DFT results

Pt2AuZn5 (I4/mmm)
functional: r2SCAN meta-GGA
Drude plasma frequency: 7.50 eV
Fermi-surface rms average of v_F: 10.6 ×10⁵ m/s
figure of merit ρ_0λ: 9.52 ×10⁻¹⁶ Ω m²
minimum unscreened plasma frequency: 6.52 eV
ω_p,max: 7.95 eV
ρ_0λ along the best axis: 8.63 ×10⁻¹⁶ Ω m²

Sr2NiZn7 (P-4m2)
functional: r2SCAN meta-GGA
Drude plasma frequency: 5.21 eV
Fermi-surface rms average of v_F: 6.25 ×10⁵ m/s
figure of merit ρ_0λ: 12.0 ×10⁻¹⁶ Ω m²
minimum unscreened plasma frequency: 3.76 eV
ω_p,max: 5.80 eV
ρ_0λ along the best axis: 9.53 ×10⁻¹⁶ Ω m²

La8PtGa2 (C2/m)
functional: r2SCAN meta-GGA
Drude plasma frequency: 2.12 eV
Fermi-surface rms average of v_F: 2.63 ×10⁵ m/s
figure of merit ρ_0λ: 30.7 ×10⁻¹⁶ Ω m²
minimum unscreened plasma frequency: 1.74 eV
ω_p,max: 2.31 eV
ρ_0λ along the best axis: 26.2 ×10⁻¹⁶ Ω m²

BaPt2GeBi (P21/m)
functional: r2SCAN meta-GGA
Drude plasma frequency: 3.47 eV
Fermi-surface rms average of v_F: 5.70 ×10⁵ m/s
figure of merit ρ_0λ: 25.3 ×10⁻¹⁶ Ω m²
minimum unscreened plasma frequency: 2.48 eV
ω_p,max: 4.01 eV
ρ_0λ along the best axis: 19.4 ×10⁻¹⁶ Ω m²

MnSc3N4 (Cmmm)
functional: r2SCAN meta-GGA
Drude plasma frequency: 1.39 eV
Fermi-surface rms average of v_F: 3.04 ×10⁵ m/s
figure of merit ρ_0λ: 90.5 ×10⁻¹⁶ Ω m²
minimum unscreened plasma frequency: 0.28 eV
ω_p,max: 1.69 eV
ρ_0λ along the best axis: 60.9 ×10⁻¹⁶ Ω m²

CaNiC2 (Amm2)
functional: r2SCAN meta-GGA
Drude plasma frequency: 0.46 eV
Fermi-surface rms average of v_F: 1.18 ×10⁵ m/s
figure of merit ρ_0λ: 295 ×10⁻¹⁶ Ω m²
minimum unscreened plasma frequency: 0.38 eV
ω_p,max: 0.53 eV
ρ_0λ along the best axis: 228 ×10⁻¹⁶ Ω m²

TaNiRhIr (Pmmm)
functional: r2SCAN meta-GGA
Drude plasma frequency: 4.08 eV
Fermi-surface rms average of v_F: 4.98 ×10⁵ m/s
figure of merit ρ_0λ: 16.1 ×10⁻¹⁶ Ω m²
minimum unscreened plasma frequency: 3.50 eV
ω_p,max: 4.46 eV
ρ_0λ along the best axis: 13.9 ×10⁻¹⁶ Ω m²

Al5Si (P-62m)
functional: r2SCAN meta-GGA
Drude plasma frequency: 11.46 eV
Fermi-surface rms average of v_F: 14.4 ×10⁵ m/s
figure of merit ρ_0λ: 5.56 ×10⁻¹⁶ Ω m²
minimum unscreened plasma frequency: 11.25 eV
ω_p,max: 11.87 eV
ρ_0λ along the best axis: 5.08 ×10⁻¹⁶ Ω m²

SrMg11Pt (C2/m)
functional: r2SCAN meta-GGA
Drude plasma frequency: 4.63 eV
Fermi-surface rms average of v_F: 5.94 ×10⁵ m/s
figure of merit ρ_0λ: 15.0 ×10⁻¹⁶ Ω m²
minimum unscreened plasma frequency: 4.37 eV
ω_p,max: 4.81 eV
ρ_0λ along the best axis: 13.9 ×10⁻¹⁶ Ω m²

La4Ga2Sn5 (P2/m)
functional: r2SCAN meta-GGA
Drude plasma frequency: 2.91 eV
Fermi-surface rms average of v_F: 5.52 ×10⁵ m/s
figure of merit ρ_0λ: 33.9 ×10⁻¹⁶ Ω m²
minimum unscreened plasma frequency: 2.41 eV
ω_p,max: 3.66 eV
ρ_0λ along the best axis: 24.4 ×10⁻¹⁶ Ω m²

Sr3Ag2Zn2 (C2/m)
functional: r2SCAN meta-GGA
Drude plasma frequency: 3.46 eV
Fermi-surface rms average of v_F: 4.57 ×10⁵ m/s
figure of merit ρ_0λ: 21.3 ×10⁻¹⁶ Ω m²
minimum unscreened plasma frequency: 2.50 eV
ω_p,max: 3.92 eV
ρ_0λ along the best axis: 16.4 ×10⁻¹⁶ Ω m²

HoRh4B4 (P42/nmc)
functional: r2SCAN meta-GGA
Drude plasma frequency: 3.80 eV
Fermi-surface rms average of v_F: 3.68 ×10⁵ m/s
figure of merit ρ_0λ: 13.6 ×10⁻¹⁶ Ω m²
minimum unscreened plasma frequency: 3.26 eV
ω_p,max: 4.04 eV
ρ_0λ along the best axis: 12.5 ×10⁻¹⁶ Ω m²